{"formula": "Y5PtSb2", "sg": "Pnma", "xc": "r²SCAN+rVV10", "magnetic moment [μB per formula unit]": 1.08}
{"formula": "Na4ReN3", "sg": "Cc", "xc": "r²SCAN", "net magnetic moment [μB per formula unit]": 0.00}
{"formula": "L21 Co2TiGa", "xc": "optB86b-vdW", "total spin moment [μB per formula unit]": 1.0}
{"formula": "mercury zinc beryllium oxide (HgZn2BeO4)", "sg": "Pmn21", "xc": "HSE06", "magnetic moment [μB per formula unit]": 0.00}